Computed values

scheelite-type VScO4, (001) slab, 7.9-Å-thick slab; hybrid DFT (HSE06); surface ionisation energy 8.90 eV
Al2BaTe4 in #125, (100) slab, 12.7-Å-thick slab; r2SCAN+D3(BJ); surface ionisation energy 5.71 eV
Al2Sr3P4 in #15, (101) slab, outermost layer Al, subsurface P, from the bulk band edges; hybrid DFT (HSE06); surface ionisation energy 4.06 eV
Y2N in R-3m, (0001) surface; DFT (r2SCAN); surface ionisation energy 3.79 eV
CaB2O(OH)6·2H2O in #2, (001) slab, outermost layer H, subsurface OH, from the bulk band edges; r2SCAN+rVV10; surface ionisation energy 6.39 eV
Ca4GeSi in #166, (01-15) slab, outermost layer Ca, subsurface Ge, from the bulk band edges; hybrid DFT (HSE06); surface ionisation energy 3.73 eV
Ag2CaF4 in #65, (241) slab, outermost layer 2 F, subsurface CaAg2, from the bulk band edges; hybrid DFT (HSE06); surface ionisation energy 7.18 eV
MoCrF6 in #148, (01-12) slab, outermost layer F, subsurface 2 F, from the bulk band edges; r2SCAN+U; surface ionisation energy 7.98 eV